KLaTi3Bi3Sb2 [#12] by r²SCAN+rVV10 → cell volume V (Z = 4) 1076 Å³, volume per atom 26.90 Å³
Ir2NiCoAl8 [C222] by MACE-MPA-0 (machine-learned potential) → cell volume V (Z = 2) 364.0 Å³
PtAg [Pm-3m] by DFT (PBE) → cell volume V (2 atoms) 33.29 Å³
W4Mo [R-3m] by PET-OMat-S (machine-learned potential) → cell volume V (hexagonal axes) 241.4 Å³, number of formula units Z 3
ZrWAlC [#187] by DFT (PBEsol) → cell volume V 118.0 Å³, number of formula units Z 2, volume per atom 14.75 Å³
cryolite-type Na3LuF6 [P21/c] by r2SCAN meta-GGA → cell volume V (Z = 2) 274.4 Å³
BaPdAlSi2 [#107] by DFT (PBEsol) → cell volume V 201.4 Å³, number of formula units Z 2
Nb2O5 (niobium pentoxide) [#139] by DFT (PBEsol) → cell volume V (Z = 2) 262.4 Å³, volume per atom 18.74 Å³
1T-ZrS2 [P-3m1] by r2SCAN meta-GGA → cell volume V (Z = 1) 71.94 Å³
In2Se2S [#109] by r²SCAN+rVV10 → cell volume V (20 atoms) 658.2 Å³
Ra4Hf3TiO12 [#123] by r2SCAN meta-GGA → cell volume V 292.0 Å³, number of formula units Z 1
Nb2CS2 [#166] by r²SCAN+D3(BJ) → cell volume V (hexagonal axes) 236.7 Å³, number of atoms in the cell 15
marcasite-type RuP2 [Pnnm] by DFT (PBE) → cell volume V 88.85 Å³, number of formula units Z 2
ordered Ga0.5Al0.5Sb0.75P0.25 [#6] by SevenNet-0 (machine-learned potential) → cell volume V 439.6 Å³, number of atoms in the cell 16
In4PAs2Sb [Amm2] by PET-OMat-S (machine-learned potential) → cell volume V (16 atoms) 488.6 Å³, volume per atom 30.54 Å³
La2RhAu3Ga4 [#115] by r2SCAN meta-GGA → cell volume V 202.9 Å³, number of atoms in the cell 10
Cd2HgS2Se [#156] by PBE+D3(BJ) → cell volume V 161.3 Å³, number of formula units Z 1
Lu2RhNi3 [#166] by vdW-DF-cx → cell volume V (hexagonal axes, 18 atoms) 267.8 Å³
LaCoIrAsP [C222] by PET-OMat-S (machine-learned potential) → cell volume V 359.6 Å³, number of formula units Z 4, volume per atom 17.98 Å³
YbPt3 [#221] by r2SCAN meta-GGA (remark: doubtful) → cell volume V 67.45 Å³, number of atoms in the cell 4
clinopyroxene CaCoSi2O6 by PBE+U → cell volume V (40 atoms) 453.4 Å³
CuAlSTe [#25] by DFT (PBEsol) (remark: doubtful: it relaxed to a cell whose proportions differ from the given one's by over 8%) → cell volume V 88.67 Å³, number of atoms in the cell 4
RbZnAuS2 [#67] by r²SCAN+rVV10 → cell volume V (20 atoms) 487.2 Å³, volume per atom 24.36 Å³
CTe2 (carbon ditelluride) [#136] by r²SCAN+rVV10 → cell volume V (6 atoms) 214.2 Å³